Within HSE06, Rh2ScYTe2 (P-4m2) is found to have a conventional cell volume (Z = 1) of 129.1 Å³.